DFT results

With r2SCAN with HSE06 band edges, we obtain for V_P in alpha-iron tetraphosphide (4e (0.35, 0.11, 0.15), under optimal growth conditions for forming this defect) (remark: further charges may be stable) an E_form (E_F at midgap) of 2.82 eV.
Calculations on Cu_i in 2H-tungsten(IV) sulfide in P63/mmc (under the most favorable growth conditions for the defect) with r2SCAN+rVV10 with HSE06 band edges yield an E_form (E_F at midgap) of 1.25 eV.
With r2SCAN with HSE06 band edges, we obtain for C_i in α-trisilicon tetranitride (under the most favorable growth conditions for the defect) an E_form (E_F at midgap) of 6.49 eV.
With r2SCAN+rVV10 with HSE06 band edges, we obtain for Se vacancy in Hg4SeS3 in Pmn21 (in the growth that favours it most) (remark: further charges may be stable) an E_form (E_F at midgap) of 0.07 eV.
Calculations on C_O in delafossite CuLaO2 in R-3m (under the most favorable growth conditions for the defect) with r2SCAN with HSE06 band edges yield an E_form (E_F at midgap) of 8.47 eV.
With r2SCAN with HSE06 band edges, we obtain for K vacancy in K2SrP4O12 in I-4 (in the growth that favours it most) (remark: further charges may be stable) an E_form (E_F at midgap) of -0.69 eV.
With r2SCAN with HSE06 band edges, we obtain for H_i in GaNO2Zn2 in Cmc21 (under the most favorable growth conditions for the defect) an E_form (E_F at midgap) of 0.55 eV.
With r2SCAN with HSE06 band edges, we obtain for P_Si in La4O8Si in Pnma (under the most favorable growth conditions for the defect) an E_form (E_F at midgap) of -0.33 eV.
Calculations on O_S in herzenbergite (stannous sulfide) (under the most favorable growth conditions for the defect) with r2SCAN+rVV10 with HSE06 band edges yield an E_form (E_F at midgap) of 0.73 eV.
Calculations on Mg on Ca's site in CaMg2As2 in P-3m1 (in the growth that favours it most) with r2SCAN with HSE06 band edges yield an E_form (E_F at midgap) of 0.35 eV.
With r2SCAN+rVV10 with HSE06 band edges, we obtain for F_Se in SbSe2 in C2/m (Wyckoff position 4i (0.35, 0, 0.4), at the chemical potential limit that most favours the defect) an E_form (E_F at midgap) of 0.67 eV.
With r2SCAN with HSE06 band edges, we obtain for Cr on Y's site in YAG (Y3Al5O12) in Ia-3d (in the growth that favours it most) (remark: further charges may be stable) an E_form (E_F at midgap) of 1.77 eV.
Calculations on N_S in Hf2S6Te in C2/m (Wyckoff position 4i (0.17, 0, 0.58), at the chemical potential limit that most favours the defect) with r2SCAN+rVV10 with HSE06 band edges (remark: further charges may be stable) yield an E_form (E_F at midgap) of 1.65 eV.
With r2SCAN with HSE06 band edges, we obtain for Sb_Te in α-tellurium(IV) oxide in P41212 (under the most favorable growth conditions for the defect) an E_form (E_F at midgap) of 0.54 eV.
Calculations on Dy on Y's site in BaYAgTe3 in Cmcm (in the growth that favours it most) with r2SCAN+rVV10 with HSE06 band edges yield an E_form (E_F at midgap) of 0.05 eV.
With r2SCAN+rVV10 with HSE06 band edges, we obtain for V_Be in BeK4P2 in R-3m (under the most favorable growth conditions for the defect) an E_form (E_F at midgap) of 0.74 eV.